Calculations on YFeGeH [P4/nmm] with GGA-PBEsol yield a total spin moment of 0.00 μB per formula unit.
Calculations on GdGaF6 [R-3] with r²SCAN (remark: the magnetic order is undecided) yield a net moment of 7.00 μB/formula unit.
With r²SCAN, we obtain for U4ReOsAl6 [P-3m1, trigonal] (remark: another spin order may be lower) a net moment per formula unit of 10.87 μB.
With r²SCAN, we obtain for NiZrNb2O8 [P2, monoclinic] (remark: another spin order may be lower) a net moment of 1.99 μB per formula unit.